SnCe2O2 in I4/mmm was studied in DFT-r2SCAN, where its g(E_F) equals 0.46 per eV per atom.